Computed values

| Compound | Space group | Functional | Net moment per formula unit [μB] |
|---|---|---|---|
| Ge4La2Y3 | P21/c, monoclinic | r²SCAN | 0.40 |
| K2Si8Sr3 | P-43m, cubic | r²SCAN | 0.00 |
| Bi2FeO6 | P-3, trigonal | r²SCAN+U | 0.00 |
| Cl3KNi | Pm-3m, cubic | r²SCAN+U | 0.00 |